Compound & Space group & System & expt. & Method & Remark & Result \\
\hline
Li6NCl3 & P-3m1 & - & - & MACE-MPA-0 (machine-learned potential) & - & cell volume per atom 14 Å³ per atom \\
Cd1 S3 Zn2 & Cc & - & - & r²SCAN & - & Frohlich constant for electrons 0.554; conduction-band polaron binding energy 22 meV; effective mass of the electron polaron 0.20 m0; valence-band Fröhlich constant 1.18; binding energy E$_{pol}$ of a hole polaron 47 meV; polaron-renormalized hole effective mass 0.98 m0 \\
Al5 Pt2 Sr1 & Immm & - & - & r²SCAN & - & 5d orbital population per Pt atom (occupied states) 9.1; E$_F$-referenced center of mass of the occupied Pt 5d partial DOS -4.40 eV; 3p orbital population per Al atom (occupied states) 2.2; E$_F$-referenced center of mass of the occupied Al 3p partial DOS -3.50 eV \\
As2 Ba3 O16 P4 & C2/c & oxygen vacancy, site (0.18, 0.16, 0.46), multiplicity 8, Wyckoff letter f & - & HSE06 & further charges may be stable & trap level E$_t$ − E$_v$ (+2/+1) 2.81 eV; trap depth E$_c$ − E$_t$ (+2/+1) 3.36 eV; trap level E$_t$ − E$_v$ (+1/0) 2.89 eV; donor ionization energy (+1/0) 3.28 eV \\
Mg1 Sc5 Zn6 & Immm & - & - & r²SCAN & - & perceptual lightness L* 75; redness (a*) -1; b* 2; CIELAB chroma C* 2 \\
Cu1 Ru1 Y2 & P4/mmm & - & - & r²SCAN & - & plasma energy ħω_p 4.97 eV; square root of the mean-square Fermi velocity 5.24 ×10⁵ m/s; product of resistivity and mean free path 11.5 ×10⁻¹⁶ Ω m²; lowest Drude plasma frequency 4.57 eV; maximum plasma frequency 5.67 eV; ρλ product along the best axis 10.0 ×10⁻¹⁶ Ω m² \\
Cl5 Pu1 Rb1 & C2/c & - & - & r²SCAN+rVV10 & - & minimum Pu–Cl interatomic distance 2.53 Å; minimum Rb–Cl interatomic distance 3.25 Å \\
Cs1 Ir1 O6 Po1 & Imma & - & - & r²SCAN & - & Ir-site μ$_{spin}$ magnitude (incl. SOC) 0.57 Bohr magnetons \\
Ba1 Cl1 F5(001) & P2$_1$/m & - & - & r²SCAN & - & surface formation energy 0.1 J/m^2 \\
PrNdCl6 & P-6 & - & - & r²SCAN+rVV10 & - & CBM effective mass 1.20 m0 \\
Cl1 Lu1 Mo1 O4 & P$\bar{1}$ & electrons & - & HSE06 with spin–orbit coupling & - & maximum power factor divided by relaxation time at 300 K 5.3 ×10¹⁰ W/(m K² s); maximum power factor divided by relaxation time at 600 K 12 ×10¹⁰ W/(m K² s); maximum power factor divided by relaxation time at 900 K 16 ×10¹⁰ W/(m K² s) \\
Ca5 Ga2 Sb6 & Pbam & - & optical gap = 0.43 eV (Ca5Ga2As6 type, optical absorption) & r²SCAN+rVV10 & - & calculated bandgap energy 0.1 eV \\
LaMoS3 & Pnma & - & - & r²SCAN+rVV10 & - & ρ 5.55 g/cm3; atomisation energy per atom 5.57 eV/atom \\
Ba8 Cl4 N1 P3 & R$\bar{3}$m & - & - & r²SCAN+rVV10 shifted to the HSE06 gap & - & ordinary refractive index at 589 nm 2.67; RI at 589 nm (along c) 2.57 \\
Al2 Cu1 Ni5 & I4/mmm & - & - & r²SCAN & - & small-sphere absorption in water over the 400–700 nm range 18 μm²/μm³; small-sphere absorption in water over the 700–1350 nm range 3.3 μm²/μm³ \\
Ag2 Au1 Cu2 Pd2 & C2/m & - & - & r²SCAN & - & Cu quadrupolar coupling constant C$_Q$ (absolute value) 1.50 MHz; highest pure quadrupole resonance frequency of copper 0.766 MHz; principal EFG component V$_{zz}$ at the Ag site 2.88 ×10²¹ V/m²; η$_Q$(Ag) 0.10 \\
As2 La3 Sb1 & Immm & - & - & r²SCAN+rVV10 & - & wavelength at the reflectance minimum 530 nm; reflectance R(λ$_{dip}$) 32 % \\
Y3IrAg & Fmmm & - & - & r²SCAN & - & elastic stiffness constant C$_{11}$ 150 GPa; elastic stiffness constant C$_{12}$ 45.4 GPa; elastic stiffness constant C$_{13}$ 46.8 GPa; elastic stiffness constant C$_{22}$ 93.7 GPa; elastic stiffness constant C$_{23}$ 58.7 GPa; elastic stiffness constant C$_{33}$ 109 GPa \\
Ba1 Hf1 Pd1 Se3 & Cmcm & - & - & HSE06 & - & calculated lowest direct bandgap 0.51 eV; bandgap calculated with spin–orbit coupling (SOC) 0.45 eV; calculated lowest direct energy gap with spin–orbit effects 0.48 eV \\
Au2Cu & P-62m & (10-10) surface, 13.0 Å film & - & EAM (force field) & - & surface formation energy 1.3 J/m^2 \\
HfSe3 & P21/m & +1.5% uniaxial strain along [010], other dimensions held & unstrained HfSe3 (ZrSe3 type, P21/m): optical gap = 1.02 eV (diffuse reflectance spectroscopy) & r²SCAN+D3(BJ) & - & calculated bandgap energy 0.6 eV \\
Ag1 Sc5 & Cm & - & - & r²SCAN & - & Sc 3d PDOS at E$_F$ (states/eV/Sc atom) 0.71; Ag 4d PDOS at E$_F$ (states/eV/Ag atom) 0.040 \\
Al4 Mo1 & Cm & bismuth-on-aluminum substitution (site 1 of 7), 2.08% Bi-doped & - & optPBE-vdW & - & density of states N(E) averaged over approximately E$_F$ ± 0.4 eV 0.299 states/eV per atom \\
F4 Lu3 S4 Sc1 & I4mm & - & - & optB88-vdW & doubtful: it includes the strain energy of another functional's geometry & alloy formation enthalpy from the P4/nmm parent compounds ScSF and LuSF 7.839 meV per atom \\
In1 Sb1 Sn1 & P6$_3$mc & - & - & r²SCAN+rVV10 & - & reflectance at a wavelength of 450 nm 72 %; reflectance at a wavelength of 550 nm 72 %; reflectance at a wavelength of 633 nm 75 %; reflectance at a wavelength of 650 nm 76 % \\
As3 Sn4(10$\bar{1}$4) & R$\bar{3}$m & outermost layer Sn, subsurface As & - & r²SCAN+rVV10 & - & half the trace of the surface stress tensor (tensile positive) 0.2 N/m \\
Cl9 Cr2 K3 & P6$_3$/m & - & - & r²SCAN+U+rVV10 & - & principal EFG component V$_{zz}$ at the Cr site -0.133 ×10²¹ V/m²; η$_Q$(Cr) 0.14; Cr quadrupolar coupling constant C$_Q$ (absolute value) 0.483 MHz; highest pure quadrupole resonance frequency of chromium 0.242 MHz \\
Au5 Ga1 Mg2 & I4/mmm & - & - & r²SCAN & - & closest Au–Au contact distance 2.85 Å; minimum Au–Ga interatomic distance 2.85 Å; minimum Mg–Au interatomic distance 2.85 Å \\
Ir1 Mg1 O6 Sr1 & P312 & - & - & r²SCAN & - & mean net atomic charge of Sr from Bader analysis 1.70 e; mean net atomic charge of Mg from Bader analysis 1.76 e; mean net atomic charge of Ir from Bader analysis 2.60 e; mean net atomic charge of O from Bader analysis -1.01 e \\
A15 V$_3$Pt & Pm$\bar{3}$n & - & - & vdW-DF2 & - & density of states N(E) averaged over approximately E$_F$ ± 0.4 eV 1.290 states/eV per atom \\
alpha-PbO2-type GeO2 & Pbcn & (021) surface, ending in O over O and Ge & - & r²SCAN & - & surface formation energy 1.3 J/m^2 \\
MgCl$_2$·2H$_2$O(111) & C2/m & - & - & r²SCAN+rVV10 & - & surface formation energy 0.4 J/m^2 \\